Within r2SCAN+rVV10, HgHf$_2$CS$_2$ (R$\bar{3}$m, #166) is found to have a unit-cell volume (hexagonal axes, 18 atoms) of 351.4 Å³.

rock-salt ScN (Fm-3m) was studied in PBE, where its unit-cell volume equals 92.14 Å³ and its number of atoms in the cell equals 8.

Ta$_3$Tl (P4/mmm, #123) was studied in PET-OMat-S (machine-learned potential), where its unit-cell volume (Z = 1) equals 77.28 Å³.

Within PBEsol, TiMoN (Fdd2) is found to have a unit-cell volume of 283.5 Å³, a number of formula units Z of 8 and a volume per atom of 11.81 Å³.

Within PBEsol, Hg$_6$SeS$_2$Te$_3$ (P31m, #157) is found to have a unit-cell volume of 364.9 Å³ and a number of formula units Z of 1.

Ga$_4$P$_3$N (Pm$\bar{3}$m, #221) was studied in BEEF-vdW, where its unit-cell volume (Z = 1) equals 125.7 Å³.

Within HSE06, 3R beta-CuCNS is found to have a unit-cell volume (hexagonal axes, 12 atoms) of 215.3 Å³ and a volume per atom of 17.94 Å³.

Within PBEsol, skutterudite PrOs$_4$P$_{12}$ is found to have a unit-cell volume of 522.3 Å³ and a number of atoms in the cell of 34.

Within PBEsol, Rb2InBiI6 (R3) is found to have a unit-cell volume (hexagonal axes, Z = 3) of 1394 Å³ and a volume per atom of 46.48 Å³.

Ag$_2$CaSrCl$_6$ (R3, #146) was studied in MACE-MPA-0 (machine-learned potential), where its unit-cell volume (hexagonal axes) equals 839.4 Å³ and its number of atoms in the cell equals 30.

Within r2SCAN, NaNdFeWO6 (P21) is found to have a unit-cell volume of 238.2 Å³ and a number of formula units Z of 2.

ZnHg$_4$S$_2$Se$_3$ (F222, #22) was studied in SevenNet-l3i5+D3(BJ) (machine-learned potential), where its unit-cell volume equals 1062 Å³, its number of atoms in the cell equals 40 and its volume per atom equals 26.56 Å³.

Be$_3$PbS$_3$Se (P3m1, #156) was studied in r2SCAN+SOC, where its unit-cell volume equals 151.1 Å³, its number of atoms in the cell equals 8 and its volume per atom equals 18.88 Å³.

Within CHGNet 0.3.0 (machine-learned potential), Y$_2$S$_3$ (Fddd, #70) is found to have a unit-cell volume (Z = 16) of 2117 Å³ and a volume per atom of 26.46 Å³.

Ta$_2$WN$_3$ (P$\bar{6}$2m, #189) was studied in MACE-MPA-0 (machine-learned potential), where its unit-cell volume (6 atoms) equals 65.82 Å³ and its volume per atom equals 10.97 Å³.

LaMgHfAs$_3$ (P2$_1$/m, #11) was studied in PET-MAD-S 1.6 (machine-learned potential), where its unit-cell volume equals 282.7 Å³ and its number of formula units Z equals 2.

Within r2SCAN+rVV10, Ag$_2$TcBr$_6$ (R$\bar{3}$, #148) is found to have a unit-cell volume (hexagonal axes, Z = 3) of 719.3 Å³.

L12 PtAu3 (Pm-3m) was studied in EAM (force field), where its unit-cell volume (Z = 1) equals 68.99 Å³.

In3B2NAs4 (R3m) was studied in HISS, where its unit-cell volume (hexagonal axes) equals 572.4 Å³ and its number of atoms in the cell equals 30.

Y$_5$N (R$\bar{3}$m, #166) was studied in r2SCAN, where its unit-cell volume (hexagonal axes, 18 atoms) equals 489.1 Å³ and its volume per atom equals 27.17 Å³.

Within r2SCAN, Cu$_2$In$_2$Se$_2$TeS (P1, #1) is found to have a unit-cell volume of 200.1 Å³ and a number of atoms in the cell of 8.

rocksalt SiC was studied in PBEsol, where its unit-cell volume equals 65.59 Å³ and its number of atoms in the cell equals 8.

Ca$_6$As$_2$PN (P2$_1$/c, #14) was studied in r2SCAN+rVV10, where its unit-cell volume (20 atoms) equals 493.2 Å³ and its volume per atom equals 24.66 Å³.

InGa2Sb2As (Imm2) was studied in RPBE, where its unit-cell volume (12 atoms) equals 376.4 Å³.